First-principles data

Crystal, Symmetry, Case, Functional, Specific surface energy [J/m^2]
Al4GeO8 (001), "C2/m, #12", "outermost layer O, subsurface Al", r²SCAN, 1.74